crystal; symmetry; theory; conventional cell volume [Å³]; number of atoms in the cell
HfZr2CN2; I4/mmm, No. 139; PET-OMat-S (machine-learned potential); 147.4; 12